Simulation summary

compound	space group	theory	result
scandium hafnium nitride (ScHf₄N₆)	Cmcm, no. 63	DFT-r2SCAN	volume of the conventional unit cell 527.6 Å³; number of atoms in the cell 44; volume per atom 11.99 Å³
CsCl-type RhSc	-	DFT-r2SCAN	volume of the conventional unit cell 33.08 Å³; number of formula units Z 1; volume per atom 16.54 Å³